Calculated properties

Crystal & Symmetry & Theory & E$_{f}$ [eV per atom] \\
\hline
ordered Zr$_{0.5}$Ti$_{0.5}$Sb & P2$_{1}$ & DFT-r2SCAN & -0.64 \\
Nb$_{2}$CS & R3m & DFT-r2SCAN & -0.87 \\
Li6CaMg2Cu & R-3m & DFT-r2SCAN & 0.01 \\
SrZr$_{2}$SnS$_{6}$ & Pmc2$_{1}$ & DFT-r2SCAN & -1.68 \\